Computed values

Within r2SCAN, NiSnTe2 [No. 166] is found to have a phonon-limited resistivity at 300 K of 17 μΩ cm.
Within PBEsol, TaMoGe2Si2 [Amm2] is found to have a phonon-limited resistivity at 300 K of 16 μΩ cm.
Within PBEsol, Sc5Rh4Si10 [P4/mbm] is found to have a phonon-limited resistivity at 300 K of 96 μΩ cm.
V3W [No. 63] was studied in PBEsol, where its phonon-limited resistivity at 300 K equals 17 μΩ cm.
Within PBEsol, HfPdZn4 [No. 191] is found to have a phonon-limited resistivity at 300 K of 17 μΩ cm.
Within r2SCAN, Ti2VB6 [No. 191] is found to have a phonon-limited resistivity at 300 K of 7 μΩ cm.
Within PBEsol, BaMgAu2Al2 [No. 164] is found to have a phonon-limited resistivity at 300 K of 17 μΩ cm.
LaPdSb2 [No. 129] was studied in r2SCAN, where its phonon-limited resistivity at 300 K equals 96 μΩ cm.
Ti3TaIr2 [No. 65] was studied in PBEsol, where its phonon-limited resistivity at 300 K equals 19 μΩ cm.
Pd5Al [No. 123] was studied in PBEsol, where its phonon-limited resistivity at 300 K equals 11 μΩ cm.
Within r2SCAN, ScPd2Zn [No. 123] is found to have a phonon-limited resistivity at 300 K of 18 μΩ cm.